DFT results

At the HSE06@PBE level, F6 K1 Sb1 (Fm-3m, no. 225) (+0.5% uniaxial strain along [001]) shows a calculated minimum direct energy gap of 7.826 eV.